SiO2 (space group I41/amd); MACE-MPA-0+D3(BJ) (machine-learned potential); energy relative to the P3221 structure 185.4 meV/atom